Simulation summary

Crystal, Symmetry, Case, Functional, Remark, Result
Bi2SrO4, "R-3m, #166", -, r2SCAN+D3(BJ), -, computed largest Eg near the Fermi energy 2.639 eV; computed occupied-unoccupied gap 2.639 eV
MgSn5, P-62m, -, hybrid DFT (HSE06), -, computed energy gap 0.00 eV
Ca3PtAu2, Cmmm, -, DFT (r2SCAN), -, shortest Ca–Pt bond length 3.03 Å; shortest Ca–Au bond length 3.06 Å
AgAu2PdBa6, "R3, #146", "neutral barium-site vacancy (V(Ba)) (site 2 of 2), 30-atom cell, from the pure elements", hybrid DFT (HSE06), doubtful: it includes the strain energy of another functional's geometry, formation energy E_f 1.42 eV